First-principles data

When ordered In$_{0.5}$Ga$_{0.5}$As$_{0.5}$Sb$_{0.5}$ [P3m1] is calculated with vdW-DF2, the mean atomic volume is 33.2 A^3/atom. We ran r²SCAN+rVV10 on SnSeS [P63mc] and found that its mean atomic volume is 24.8 A^3/atom.